Computed values

| Formula | Space group | Case | Functional | Result |
|---|---|---|---|---|
| calcium oxide | - | +4.5% [110]/[001] shear strain | rigid-ion Morse (force field) | E(ε) − E(0) 3.922 meV atom⁻¹; shear stress τ 2.055 GPa |
| ordered Cd0.5Zn0.5S | R3m, rhombohedral | uniaxially strained by -2.4% along [0001] | AM05 | E(ε) − E(0) 3.699 meV atom⁻¹; stress along the uniaxial loading direction (positive for tension) -2.230 GPa |
| Sn3GeS2Se6 | P3m1, trigonal | -1.6% isotropic strain within the (0001) plane | r2SCAN+D3(BJ) | E(ε) − E(0) 5.983 meV atom⁻¹; mean biaxial stress (tension positive) -2.493 GPa |
| CuZnS2O8 | C2/m | +1.5% biaxial strain in the (001) plane | SevenNet-l3i5 (machine-learned potential) | E(ε) − E(0) 2.167 meV atom⁻¹; mean biaxial stress (tension positive) 1.951 GPa |
| Ba6Se3TeS2 | C2/m, monoclinic | -3% isotropic strain within the (001) plane | r2SCAN+D4 | E(ε) − E(0) 17.68 meV atom⁻¹; mean biaxial stress (tension positive) -2.709 GPa |
| Ag3PS4 | Pmn21 | +0.5% biaxial strain in the (100) plane | r²SCAN | E(ε) − E(0) 0.244 meV atom⁻¹; mean biaxial stress (tension positive) 0.362 GPa |
| BeCaBaSb2 | Cmc21, orthorhombic | +1.6% isotropic strain within the (100) plane | GGA-PBEsol | E(ε) − E(0) 3.207 meV atom⁻¹; mean biaxial stress (tension positive) 1.094 GPa |
| V8Zn | I4/mmm | -0.5% uniaxial strain along [100] | GGA-PBEsol | E(ε) − E(0) -0.035 meV atom⁻¹; stress along the uniaxial loading direction (positive for tension) -0.103 GPa |
| GeS2 | P3121 | +0.75% biaxial strain in the (0001) plane | optB88-vdW | E(ε) − E(0) 0.536 meV atom⁻¹; mean biaxial stress (tension positive) 0.484 GPa |
| C40 VSi2 | P6222 | +1% biaxial strain in the (11-20) plane | CHGNet 0.3.0 (machine-learned potential) | E(ε) − E(0) 1.300 meV atom⁻¹; mean biaxial stress (tension positive) 1.788 GPa |
| IrCoRhAl4 | Amm2 | -1% biaxial strain in the (001) plane | PET-OMat-S (machine-learned potential) | E(ε) − E(0) 2.959 meV atom⁻¹; mean biaxial stress (tension positive) -3.350 GPa |
| Zr3Se | Cmcm, orthorhombic | [010] axis strained by +4.5%, remaining dimensions unchanged | MACE-MPA-0 (machine-learned potential) | E(ε) − E(0) 21.54 meV atom⁻¹; stress along the uniaxial loading direction (positive for tension) 6.784 GPa |